Calculated properties

Ti2Rh9Sn (P4/mmm)
functional: r2SCAN meta-GGA
spectral reflectance R(λ) at 450 nm: 66 %
spectral reflectance R(λ) at 550 nm: 65 %
spectral reflectance R(λ) at 633 nm: 67 %
spectral reflectance R(λ) at 650 nm: 67 %